{"compound": "CaAu4Ag2", "space_group": "I4/mmm", "method": "GGA-PBEsol", "conventional cell volume (Z = 2) [Å³]": 265.4}
{"compound": "HfO2", "space_group": "Pnma, #62", "method": "PBE0", "unit-cell volume [Å³]": 170.3, "number of formula units Z": 4}
{"compound": "KGdSeTe", "space_group": "R3m, #160", "method": "MACE-MPA-0+D3(BJ) (machine-learned potential)", "conventional cell volume (hexagonal axes, Z = 3) [Å³]": 381.2}
{"compound": "CaF2", "space_group": "Fm-3m", "method": "GGA-PBE", "volume of the unit cell (Z = 4) [Å³]": 168.2, "volume per atom [Å³]": 14.02}
{"compound": "MnCu3", "space_group": "Pm-3m", "method": "r2SCAN meta-GGA", "unit-cell volume [Å³]": 49.56, "number of atoms in the cell": 4}
{"compound": "BaGeP", "space_group": "P-6m2, #187", "method": "GGA-PBEsol", "unit cell volume [Å³]": 77.87, "number of atoms in the cell": 3}
{"compound": "C3S2Cl3F", "space_group": "P-1, #2", "method": "r2SCAN+D4", "unit cell volume [Å³]": 346.7, "number of formula units Z": 2}
{"compound": "C10H8ClN3O2Zn", "space_group": "P-1, #2", "method": "r2SCAN+rVV10", "volume of the unit cell (50 atoms) [Å³]": 516.5}
{"compound": "LiYCu4", "space_group": "F-43m", "method": "DFT-LDA", "cell volume V (Z = 4) [Å³]": 334.3}
{"compound": "NiAu", "space_group": "Pm-3m, #221", "method": "WC", "cell volume [Å³]": 27.62, "number of atoms in the cell": 2}
{"compound": "GaAl2", "space_group": "Immm, #71", "method": "PET-OMAD-S (machine-learned potential)", "unit-cell volume (Z = 2) [Å³]": 98.92}
{"compound": "Ni3In", "space_group": "P63/mmc, #194", "method": "r2SCAN meta-GGA", "unit cell volume [Å³]": 101.5, "number of atoms in the cell": 8}